Calculated properties

According to r²SCAN with spin–orbit coupling, holes in PtF4 (#43) (remark: The undoped crystal's own electrons and holes change the coefficient by 10 μV/K or more up to 10¹⁸ per cm³ at 900 K, and the second set's often at heavier doping and lower temperature too. Those values hang on the gap, and on giving electrons and holes the same relaxation time. r2SCAN usually makes a gap too narrow. HSE06 gives these bands a gap of 3.33 eV; The holes are so heavy that they may hop rather than move in bands, which the calculation assumes) has a maximum power factor per unit relaxation time (PF/τ) at 300 K of 6.9 ×10¹⁰ W/(m K² s), a maximum power factor per unit relaxation time (PF/τ) at 600 K of 8.0 ×10¹⁰ W/(m K² s) and a maximum power factor per unit relaxation time (PF/τ) at 900 K of 8.5 ×10¹⁰ W/(m K² s). According to PET-OMat-S (machine-learned potential), Ta3MoW4B4 (#38) has a bulk modulus K of 282 GPa. According to HSE, SnGeO4 (#65) has a computed minimum direct band gap of 3.06 eV, a crystallographic density D_x of 6.66 g/cm3 and an energy above the convex hull of competing phases of 51 meV per atom. According to r²SCAN with HSE06 band edges, F_O in Sr3P6O6N8 (#147) (remark: further charges may be stable) has a ZPL of the conduction-band-to-defect transition (initial charge state 0) of 3.34 eV, a relaxation energy for electron capture in charge state 0 of 1.77 eV, a mean phonon energy of the q → q − 1 electron-capture transition with q = 0 of 72 meV, a Huang–Rhys factor (lower bound) for electron capture in the 0 charge state of 24.5, a classical barrier for nonradiative electron capture in the 0 charge state of 0.35 eV and an emission maximum assuming radiative electron capture by a center of charge 0 of 1.58 eV. At the r²SCAN level, ScOs2Ga (Fm-3m) shows an absolute reflectance anisotropy between polarizations at 633 nm of 0 points. According to r²SCAN, Pt6Ga8Ge (#148) has a number of electrons in occupied 4s states per Ge atom of 1.5, a germanium 4s band centre (filled states only, Fermi level at zero) of -9.14 eV, a number of electrons in occupied 4p states per Ge atom of 2.6 and a germanium 4p band centre (filled states only, Fermi level at zero) of -4.87 eV. According to LC-ωPBE, BaSrMgAs2 (Cmc21) has a computed min. direct gap of 6.122 eV. At the GGA-PBEsol level, LaPdAl4Ge2 (R-3m) shows a lowest Γ-point phonon frequency excluding acoustic modes (imaginary reported as negative) of 66.48 1/cm. According to r²SCAN, the (211) Si2BP surface (#122) (remark: may be polar) has an E_surf of 1.8 J m-2. At the r²SCAN+U level, Rb2TlNp2O7 (#2) shows a nearest-neighbour Np–O distance of 1.91 angstrom, a nearest-neighbour Rb–O distance of 2.85 angstrom and a nearest-neighbour Tl–O distance of 3.04 angstrom. According to r²SCAN, β-Sr2GeN2 has a stiffness coefficient c44 of 40.5 GPa, a stiffness coefficient c55 of 25.8 GPa and a stiffness coefficient c66 of 41.9 GPa. At the r²SCAN+rVV10 shifted to the HSE06 gap level, La4AsP2N (Cmcm) shows a computed excess of the optical onset over the energy gap of 0.19 eV, a direct absorption edge (α = 10 μm⁻¹) of 1.60 eV, an α at 589 nm (direct transitions only) of 27 per μm and a theoretical maximum power conversion efficiency of a 0.5 μm thick solar cell from direct absorption of 8.2 %. At the r²SCAN+rVV10 level, MgSb4Se7 (P-3m1) shows an EFG V_zz (Mg) of 0.142 ×10²¹ V/m², an electric field gradient asymmetry η at the magnesium nucleus of 0.00, a modulus of the magnesium nuclear quadrupole coupling e²Qq/h of 0.681 MHz and a Mg NQR frequency ν_NQR (highest line) of 0.204 MHz. According to r²SCAN+rVV10, Na3Pa2PuTe6 (#12) has an E_hull of 13 meV per atom, a crystal binding energy relative to isolated atoms of 4.16 eV/atom, a crystallographic density D_x of 6.73 g/cm3 and an energy of formation including the spin-orbit interaction of -1.156 eV/atom. According to PBEsol+DMFT at 600 K with a fixed double counting, paramagnetic, Hf2Nb2Fe4Ge3Si4 (#139) (double counting: fixed, kelvin: 600) has a DMFT gap in the paramagnetic phase of 0.0 eV, a mass renormalisation factor within DMFT of 1.60, a DMFT-calculated electronic heat capacity coefficient per f.u. of 49.3 mJ/(mol K²), a maximum persistent local magnetic moment along one axis in the paramagnetic state (DMFT) of 0.61 μB and a largest DMFT instantaneous local moment m_inst along the spin quantisation axis of 1.78 μB. According to r²SCAN+U, UGeCl6 (#148) has a m_h* (ab plane) of 0.80 m0 and an effective hole mass along the crystallographic c axis of 1.1 m0. According to r²SCAN, La2Sn5 (#65) has a computed band gap including spin-orbit coupling of 0.00 eV. At the r²SCAN+D3(BJ)-ATM level, V_In× (site 1 of 2) in In3GaP4 (#115) (vs. pure elements, 32 atoms/cell) shows an E_form of 4.8 eV. At the r²SCAN level, BaGaSbO5 (C2/c) shows a nearest-neighbour Ga–O distance of 1.85 angstrom, a nearest-neighbour Sb–O distance of 1.95 angstrom and a nearest-neighbour Ba–O distance of 2.61 angstrom. According to r²SCAN, Ba2Fe2OS2F2 (#139) has a number of electrons in occupied 5p states per Ba atom of 5.9, a DOS-weighted average of E − E_VBM over occupied Ba 5p states of -12.70 eV, a number of electrons in occupied 3d states per Fe atom of 6.3, a DOS-weighted average of E − E_VBM over occupied Fe 3d states of -3.04 eV, a number of electrons in occupied 2p states per O atom of 5.2 and a DOS-weighted average of E − E_VBM over occupied O 2p states of -5.04 eV. According to r²SCAN, the (111) surface of YNbN2 (Pnma) (remark: on (111), C next to Nb and Y, H to N, Nb and Y) has an energy barrier for dissociating gaseous CH4 on the surface (r²SCAN) of 0.83 eV, a r2SCAN activation energy for dissociation of adsorbed CH4 of 1.03 eV and an E_TS(CH4 dissociation, r²SCAN) of 0.83 eV. According to r²SCAN+rVV10 with HSE06 band edges, Pc Ag2ZnSiS4(010) on I-42d CuInS2(101) has a valence-band offset (Ag2ZnSiS4 minus CuInS2) of -1.03 eV and a conduction-band offset (Ag2ZnSiS4 minus CuInS2) of 0.77 eV. According to r²SCAN, the (101) chalcopyrite BeSiN2 surface (a half-occupied layer of N termination above Be, N and Si) has an E_surf of 4.0 J m-2. At the r²SCAN+rVV10 level, Ag3TeSe (R-3m) shows a lightness in the CIE L*a*b* color space of 66, a CIELAB a* (+ red, − green) of 12, a b* value of 6 and a chroma C* of 13. According to r²SCAN+rVV10, CaMn8S16 (P-3m1) (at 600 K) has a cubic anharmonicity of the forces at classical thermal amplitudes as a percentage of the harmonic term of 28, a four-phonon percentage of the total scattering rate of heat-carrying phonons of 7 and a percentage contribution of tunneling to thermal conductivity of 15. According to r²SCAN, NaPbGaF6 (#149) has a number of electrons in occupied 4p states per Ga atom of 0.6, a DOS-weighted average of E − E_VBM over occupied Ga 4p states of -3.87 eV, a number of electrons in occupied 2p states per F atom of 5.6 and a DOS-weighted average of E − E_VBM over occupied F 2p states of -2.52 eV. At the r²SCAN+rVV10 level, R-3m Sb2Te3(0001) on Fm-3m PbSe(111) shows an ideal work of separation of 0.36 J m-2 and a shortest film–substrate distance of 3.45 angstrom. According to r²SCAN, SrCo3Ge2 (#194) has a density of states at the Fermi level of 0.52 per eV per atom. At the r²SCAN level, Fe5Pt4Au (#123) shows an optical absorption per unit volume of a small spherical particle in water between 400 and 700 nm of 13 μm²/μm³ and an optical absorption per unit volume of a small spherical particle in water between 700 and 1350 nm of 5.7 μm²/μm³. According to HSE06+BSE, PtN2O2 (R-3m) (at 3 GPa) has an energy of the first bright exciton of 3.365 eV and a refractive index at 589 nm including excitonic effects of 2.459. According to r²SCAN, BaMgP2O7 (#14) (for T = 300 K) has a v_median of heat-carrying phonons of 2.7 km/s. At the strained cells' stresses (r²SCAN) level, Lu3Au3Sb4 (#220) shows an input longitudinal modulus for the AMSET calculation of 145 GPa.